Calculated properties

Calculations on monoclinic BaSb3 (C2/m, no. 12) with HSE06+SOC yield an intrinsic σ/τ at 300 K of 43 ×10¹⁸ per Ω m s, an intrinsic σ/τ at 600 K of 44 ×10¹⁸ per Ω m s and an intrinsic σ/τ at 900 K of 47 ×10¹⁸ per Ω m s.